DFT results

Experiment gives CaF2 (Fm-3m) a bulk modulus of 88 GPa (cubic, polycrystal, 293 K). We ran r²SCAN on alpha-CaF2 and found that its bulk modulus K is 90 GPa.

When orthorhombic Ti3ZnO in No. 63 is calculated with r²SCAN, the bulk modulus K is 159 GPa.